At the r2SCAN meta-GGA level, BaVTeO6 (No. 163) shows a net magnetic moment μ of 0.00 μB per atom. According to r2SCAN+U, cubic SrTiO3 has a net magnetic moment μ of 0.00 μB per atom.